DFT results

[HSE06] Zr3SnO8 (space group Pc): conventional cell volume = 281.5 Å³, number of atoms in the cell = 24, volume per atom = 11.73 Å³
[PBE+D3(BJ)] GaAl (space group R3̄m, rhombohedral): unit cell volume (hexagonal axes, 6 atoms) = 99.33 Å³
[r2SCAN] La₂Ti₃O₉ (space group P3̄c1, trigonal): unit-cell volume = 349.2 Å³, number of formula units Z = 2
[PBE] ThMn₂AlGe (space group I4mm, tetragonal): conventional cell volume (Z = 2) = 184.3 Å³
[HSE06+D3] ScSiTe3 (space group P-31m): volume of the conventional unit cell (Z = 2) = 309.6 Å³, volume per atom = 30.96 Å³
[PET-MAD-S 1.6 (machine-learned potential)] B1 SnC: unit cell volume = 106.8 Å³, number of formula units Z = 4
[PBEsol] Ni3AgAl4 (space group Im-3m): volume of the conventional unit cell (16 atoms) = 204.0 Å³
[r2SCAN+rVV10] Cd₃(BO₃)₂ (space group R3̄c, rhombohedral): cell volume V (hexagonal axes, 66 atoms) = 734.6 Å³
[PBE] RbBO₂ (space group R3̄c, rhombohedral): cell volume V (hexagonal axes) = 1232 Å³, number of atoms in the cell = 72
[PET-MAD-S 1.6 (machine-learned potential)] CuPt-ordered In₂AsSb (space group R3m, rhombohedral): unit cell volume (hexagonal axes, 12 atoms) = 379.0 Å³, volume per atom = 31.58 Å³
[r2SCAN] Ra₃(PO₄)₂ (space group R3̄m, rhombohedral): unit cell volume (hexagonal axes, Z = 3) = 618.1 Å³
[PBEsol] PuGe (space group Pnma): cell volume (Z = 4) = 176.7 Å³
[PBE] Ta2Os (space group Cmcm): unit cell volume = 201.2 Å³, number of atoms in the cell = 12
[WC] AlN: unit cell volume (Z = 2) = 42.15 Å³
[HISS] BeHg₂TeSe₂ (space group Cmc2₁, orthorhombic): cell volume V (24 atoms) = 623.7 Å³
[PBE+U] GdNi₃Sn₆ (space group Pmmn, orthorhombic): unit cell volume = 419.2 Å³, number of formula units Z = 2
[r2SCAN] Y3Pd2Al7 (space group R-3m): unit cell volume (hexagonal axes) = 677.2 Å³, number of formula units Z = 3
[LDA] HfTaC (space group P3m1, trigonal): volume of the conventional unit cell = 42.93 Å³, number of atoms in the cell = 3, volume per atom = 14.31 Å³
[optB86b-vdW] Hf₂Sn₂PI (space group P4mm, tetragonal): conventional cell volume = 134.3 Å³, number of formula units Z = 1
[PET-MAD-S 1.6 (machine-learned potential)] MgAu₂SnSe₄ (space group I4̄, tetragonal): unit-cell volume = 429.5 Å³, number of formula units Z = 2
[r2SCAN+U+rVV10] K3CrBr6 (space group P21/c): unit cell volume = 631.0 Å³, number of formula units Z = 2
[r2SCAN] GaNbO₄ (space group C2/m, monoclinic): unit-cell volume = 298.6 Å³, number of formula units Z = 4, volume per atom = 12.44 Å³
[MACE-MPA-0 (machine-learned potential)] Sr₂ZnO₂I₂ (space group C2/m, monoclinic): unit cell volume = 354.4 Å³, number of atoms in the cell = 14
[PBEsol] GeSn₃Si₂N₈ (space group Pm, monoclinic): unit cell volume (14 atoms) = 191.6 Å³